First-principles data

Crystal, Theory, Volume of the conventional unit cell (4 atoms) [Å³], Volume per atom [Å³]
face-centered cubic Pt, RPBE, 63.38, 15.85